DFT results

r²SCAN predicts that BaRh2GeAs [Fmm2] has an average DOS within approximately ±0.4 eV of the Fermi level of 0.469 states/eV per atom.
r²SCAN predicts that a neutral Ta antisite on the Mo site (Ta_Mo) in Ta2MoSe4Te2 [P3m1, no. 156] (supercell of 36 atoms) (remark: doubtful: the cells may differ in a second way, such as a distortion that only some of them made, so their differences needn't come from the stated change) has an average DOS within approximately ±0.4 eV of the Fermi level of 0.532 states/eV per atom.